| Formula | Symmetry | Method | Remark | Result |
|---|---|---|---|---|
| KTlTe2 | R-3m | r²SCAN+rVV10 | - | total spin moment 0.00 μB per formula unit |
| Sr4CaO5 | P2/m | r2SCAN | - | magnetic moment per formula unit 0.00 μB |
| Na3PO4 | I-42m | r2SCAN | - | net moment per formula unit 0.00 μB |
| Li-Zr-Rh-In compound LiZr2RhIn2 | P4/mmm | r2SCAN | - | total magnetization per formula unit 0.64 μB |
| Ni3Si (trinickel silicide) | Pm-3m | r2SCAN | - | total spin moment 0.00 μB/formula unit |
| calcium iron nickel oxide Ca3FeNiO6 | R-3c | r2SCAN | another spin order may be lower | total magnetic moment 4.00 μB/formula unit |
| cadmium zinc sulfide CdZn4S5 | R3m | r²SCAN+rVV10 | - | total magnetic moment 0.00 μB/formula unit |
| iron lead tantalum oxide FePb2TaO6 | Pmma | PBEsol | not the ground state | magnetic moment per formula unit 4.33 μB |
| zirconium iridium phosphide ZrIrP | Pnma | r2SCAN | - | total magnetic moment 0.00 μB/formula unit |
| La2Si2As2P3H | P21 | PBEsol | - | magnetic moment 0.00 μB/formula unit |
| VH4O2ICl | Cm | HSE06 | not the ground state | total magnetic moment per formula unit 3.00 μB |
| Zr5Ge2C3 | R-3m | r2SCAN | - | net moment 0.00 μB/formula unit |
| Y-Mg-Ga compound YMg4Ga2 | Cmmm | r2SCAN | - | total magnetic moment 0.00 μB per formula unit |
| Lu2FeAl3 | R-3m | r²SCAN+rVV10 | - | total spin moment per formula unit 2.50 μB |
| europium lutetium selenide EuLu2Se4 | Pnma | PBE+U | other calculations of this phase find no net moment | total magnetic moment per formula unit 7.0 μB |
| Hf-Re compound Hf3Re | Immm | r2SCAN | - | net magnetic moment 0.00 μB per formula unit |
| barium gallium neptunium oxide Ba2GaNpO6 | Fm-3m | r2SCAN | - | magnetic moment 2.0 μB/formula unit |
| Np2Te3 (neptunium sesquitelluride) | R-3m | r²SCAN+rVV10 | - | magnetic moment 0.00 μB per formula unit |
| NbSe3 (niobium triselenide) | P21/m | r²SCAN+D4 | - | magnetic moment per formula unit 0.00 μB |
| Rb5Sc3Mo2Se10 | C2/m | r²SCAN+rVV10 | the magnetic order is undecided | magnetic moment 0.00 μB per formula unit |
| rhodium silicide RhSi2 | Fm-3m | PBEsol | - | total magnetic moment 0.00 μB per formula unit |
| Co3Si2 | P-6m2 | PBE | another spin order may be lower | total moment μ_tot 1.36 μB per formula unit |
| Hf-Pt-Al compound HfPtAl | P-62m | r2SCAN | - | magnetic moment 0.00 μB/formula unit |
| cobalt gold telluride CoAuTe4 | P2/m | r2SCAN | the magnetic order is undecided | net moment 0.09 μB/formula unit |